Computed values

Compound	Space group	Case	Theory	Remark	Result
Nd4O4Se3	#38	-	DFT-r2SCAN	-	average electron effective mass 0.26 m_e
Au3AsS3	R3c	at 300 K	DFT-r2SCAN	-	median free path of the heat carriers 7.5 nm; median vg of heat-carrying phonons 0.86 km s⁻¹; median relaxation time of heat-carrying phonons 10 ps
Al2TeSe4 (110) surface	#87	a half-occupied layer of Te termination above Se	r2SCAN+rVV10	-	unoccupied surface-state position below the conduction band edge 0.30 eV; isotropic part of the surface stress tensor (positive for tension) 0.0 N/m
TaCu2AgSe4	#111	-	DFT-r2SCAN	-	refractive index n⊥ for polarisation normal to c 2.533; refractive index for polarisation parallel to the c-axis 2.412
amorphous TiO2 on Ge7Sn	-	-	dielectric-dependent PBE0	a learned potential made the glass; this method failed its lab check	calculated band gap of the dielectric 4.660 eV
Pd9BaGe2	#141	-	DFT-r2SCAN	-	D(EF) 0.35 per eV per atom
PtNp	#63	-	DFT-HSE06	-	magnetic moment 2.05 μB per atom
PbSnHf4As6	#121	+1.6% biaxial strain in the (100) plane	DFT-HSE06	-	calculated energy band gap 0.00 eV
VBiS2	#2	-	DFT-r2SCAN	-	magnitude of e²qQ/h at the V site 6.57 MHz; highest ν_NQR(V) 1.39 MHz
CdAs2 (110) surface	#98	a half-occupied layer of Cd termination above 2 As, from the bulk band edges	r2SCAN+rVV10	-	E_vac − E_VBM 4.42 eV
Sn3IrLa2	#8	-	DFT-r2SCAN	-	D(EF) 0.71 per eV per atom
Co8Pd	#139	-	EAM (force field)	without LO-TO splitting	highest phonon wavenumber at q = 0 (without LO–TO splitting) 270 cm^-1
Ga2RhCa2	#12	-	DFT-r2SCAN	-	G-modulus 26.5 GPa; modulus of elasticity 68.8 GPa; Poisson coefficient 0.30; ρ_calc 4.83 g/cc; bulk modulus B 55.0 GPa; elastic anisotropy (universal index) 0.97
Rh4SbAs3	Pm	-	DFT-r2SCAN	-	imaginary dielectric function ε2 (interband only) at 3 eV 15; imaginary dielectric function ε2 (interband only) at 5 eV 14
RhSe2	#58	-	DFT-r2SCAN	-	L* 72; CIE a* 0.00; b* -4; CIELAB chroma C* 4
BiAg2RbBr6	#146	-	r2SCAN+rVV10	-	electron DOS mass mde 0.87 m_e; effective DOS Nc (T = 300 K) 2e+19 cm⁻³; splitting between the lowest and second-lowest conduction bands 0.51 eV; hole effective mass 1.2 m_e; valence band DOS mass 4.8 m_e; valence band effective density of states Nv at 300 K 2.6e+20 cm⁻³
Sc6Ga2C	Fm-3m	-	DFT-r2SCAN	-	D(EF) 0.67 per eV per atom
hexagonal La2O3	#164	Hf_La–N_O center	DFT-HSE06	the host may rearrange around N_O(+2)	binding energy Eb (energy cost of separating the pair) for (Hf_La–N_O)⁺³ formed from Hf_La⁺¹ + N_O⁺² 0.57 eV
TaLiF6	#225	-	r2SCAN+SOC	-	conduction-band spin-splitting coefficient α 0.00 eV Å
NiHCl4	#2	-	r2SCAN+U+rVV10	-	effective mass of holes at 11° to the a-axis 2.0 m_e; effective mass of holes at 7° to the b-axis 9.0 m_e
Bi2Sr3O4Te2	#166	-	r2SCAN+D4	-	average electron effective mass 0.48 m_e
RhIrRuTa	#47	-	PET-OMat-S (machine-learned potential)	-	lowest Γ-point phonon frequency excluding acoustic modes (imaginary reported as negative) 118.0 cm^-1
1T-PdSe2	#164	isolated sheet, 1 layer	rVV10	-	heat of formation -0.10 eV atom⁻¹
Ag2Mg3Ba	#191	-	DFT-r2SCAN	-	mean atomic volume 25.5 Å³/atom
Hg3Cs2I8	#8	-	revPBE+D3	it relaxed far from the starting structure	calculated smallest direct gap 1.69 eV
RhFeF6	#163	-	r2SCAN+U	-	mean atomic volume 11.9 Å³/atom
CaZnNiF6	P42nm	-	r2SCAN+U	-	elastic modulus c11 117 GPa; elastic modulus c12 93.9 GPa; elastic modulus c13 77.0 GPa; elastic modulus c33 179 GPa; elastic modulus c44 28.0 GPa; elastic modulus c66 83.1 GPa
VO2F	#9	-	GW (G0W0 from r2SCAN)	-	calculated energy band gap 3.23 eV
ZrHf7N8	#2	-	DFT-r2SCAN	-	DOS near EF (about ±0.4 eV) 0.306 states/eV per atom
InGa6As7	I-4m2	-	DD-RSH-CAM	-	calculated maximum bandgap in the neighbourhood of the Fermi energy 1.181 eV; calculated energy of the lowest unoccupied state relative to the highest occupied state 1.181 eV
Y8As4PSe3	#166	-	DFT-r2SCAN	-	absorptive part ε2 of the interband dielectric function averaged from 800 to 2500 nm 0.66
Sc4O4Se3	#38	-	HSE06+SOC	-	ratio of a-axis electrical conductivity to relaxation time at 900 K without doping 0.017 ×10¹⁸ per Ω m s